[HSE06 hybrid DFT] Na2Pb2US6 (space group C2/m): computed band gap = 1.89 eV
[r2SCAN meta-GGA] orthorhombic HfZr2IrCu2Al3 (space group Amm2): field gradient Vzz (Hf) = -11.7 ×10²¹ V/m², quadrupole coupling size (Hf) = 953 MHz, highest NQR line (Hf) = 202 MHz, field gradient Vzz (Zr) = -4.83 ×10²¹ V/m², field gradient's asymmetry (Zr) = 0.06
[r2SCAN+rVV10] triclinic ZnGa2Te2Se2 (space group P1): energy above hull = 15 meV/atom, cohesive energy = 3.18 eV/atom, density = 5.45 g/cm³, formation energy with spin-orbit coupling = -0.584 eV/atom
[HSE06 hybrid DFT] monoclinic Na3LaCe2S6 (space group C2/m): computed least direct gap = 2.88 eV
[PET-MAD-S 1.6 (machine-learned potential)] Ca2MgCrO6 (space group I4/m): lowest optical phonon at the zone centre (negative if imaginary) = -56.77 cm⁻¹
[r2SCAN+rVV10] Ba2ZnN (space group Pnma): absorption of a small sphere in water (400 to 700 nm) = 21 μm²/μm³, absorption of a small sphere in water (700 to 1350 nm) = 13 μm²/μm³
[strained cells' stresses (r2SCAN)] Ba3GaN3 (space group Pnma), temperature: 900, bands: hse06, carriers: electrons, doping: 19: longitudinal modulus, as AMSET was given it = 51 GPa
[r2SCAN meta-GGA] chalcopyrite cadmium silicon diarsenide, Cd 3d, reference: cadmium, in space group 194: binding energy from the valence band top = 404.61 eV, binding energy shift = -0.59 eV, initial state part of the shift = -1.17 eV, screening part of the shift = 0.58 eV
[HSE06 hybrid DFT] rhombohedral MgYRh4Sb2 (11-20) surface (space group R-3m), 8.9 Å thick layer: density of states within about 0.2 eV of the Fermi level = 0.375 states/eV per atom
[r2SCAN meta-GGA] rhombohedral LaCo2Ga (space group R-3m): lowest optical phonon at the zone centre (negative if imaginary) = 55.36 cm⁻¹
[r2SCAN meta-GGA] Mn6RuPt (space group P4/mmm): bulk modulus = 127 GPa
[r2SCAN meta-GGA] rhombohedral Sc3In2 (space group R-3m): field gradient Vzz (In) = 11.4 ×10²¹ V/m², field gradient's asymmetry (In) = 0.00, quadrupole coupling size (In) = 212 MHz, highest NQR line (In) = 35.4 MHz